According to r2SCAN meta-GGA, NaTaS2 in P63mc has a unit cell volume of 141.9 Å³, a number of atoms in the cell of 8 and a volume per atom of 17.74 Å³.
At the r2SCAN+D4 level, BiBr3 in P21/c shows a unit cell volume of 522.7 Å³ and a number of formula units Z of 4.
At the SCAN+rVV10 level, CsZnGaF6 in P312, No. 149 shows a unit cell volume of 154.3 Å³, a number of atoms in the cell of 9 and a volume per atom of 17.14 Å³.
At the revTPSS level, Mg2PbSe2S in C2/m, No. 12 shows a unit cell volume (Z = 2) of 267.4 Å³ and a volume per atom of 22.28 Å³.
At the r2SCAN meta-GGA level, Ga2MoO6 in Pbcn shows a unit cell volume of 398.5 Å³, a number of atoms in the cell of 36 and a volume per atom of 11.07 Å³.
According to EAM (force field), Pd3Cu5 in Cmmm, No. 65 has a unit cell volume of 209.6 Å³ and a number of atoms in the cell of 16.
According to LAK, K2RbSbCl6 in Fm-3m, No. 225 has a unit cell volume of 1468 Å³ and a number of formula units Z of 4.
According to r2SCAN-L, Os2Si3 in Pbcn, No. 60 has a unit cell volume of 568.0 Å³, a number of formula units Z of 8 and a volume per atom of 14.20 Å³.
At the DFT (PBEsol) level, Sc3GaN4 in Cmmm, No. 65 shows a unit cell volume of 172.2 Å³ and a number of formula units Z of 2.
At the r2SCAN meta-GGA level, SrPd2GaGe in I4mm, No. 107 shows a unit cell volume (10 atoms) of 200.6 Å³.
According to SevenNet-0 (machine-learned potential), Rb2CaZn2SeS3 in Cm, No. 8 has a unit cell volume of 480.2 Å³ and a number of formula units Z of 2.
At the r2SCAN+U level, Na5Al3Cr2O10 in C2/m, No. 12 shows a unit cell volume (Z = 2) of 388.4 Å³.
According to r2SCAN meta-GGA, Ca2Ag3InGe4 in P-4m2 has a unit cell volume of 212.7 Å³ and a number of atoms in the cell of 10.
According to MACE-MPA-0 (machine-learned potential), WMo2Si6 in Immm, No. 71 has a unit cell volume (Z = 2) of 243.9 Å³ and a volume per atom of 13.55 Å³.
According to HSEsol, K2Ta3Br9 in C2/m has a unit cell volume (Z = 4) of 1659 Å³.
According to MEAM (force field), Mn5Ni in Amm2, No. 38 has a unit cell volume of 146.8 Å³ and a number of atoms in the cell of 12.
At the vdW-DF-cx level, Mg3Te2Se in Immm, No. 71 shows a unit cell volume of 296.7 Å³ and a number of atoms in the cell of 12.
According to r2SCAN+rVV10, Ca4AuSb3 in Cc, No. 9 has a unit cell volume of 913.0 Å³ and a number of formula units Z of 4.
At the DFT (PBEsol) level, Cs3Nb2S11 in C2/c, No. 15 shows a unit cell volume (Z = 8) of 3791 Å³.
At the HSE06 hybrid DFT level, rock-salt SnSe in Fm-3m, No. 225 shows a unit cell volume of 217.1 Å³ and a number of atoms in the cell of 8.
At the PBE+D3(BJ) level, BiSb3Se3Te3 in Cm, No. 8 shows a unit cell volume (20 atoms) of 582.1 Å³ and a volume per atom of 29.11 Å³.
According to r2SCAN meta-GGA, La2Zn7Ag in Amm2, No. 38 has a unit cell volume of 396.2 Å³ and a number of formula units Z of 2.
At the optB88-vdW level, B2 LaMg in Pm-3m shows a unit cell volume (2 atoms) of 61.44 Å³.
According to r2SCAN meta-GGA, Ta4Ir5Zn in P4/mmm, No. 123 has a unit cell volume (10 atoms) of 154.2 Å³.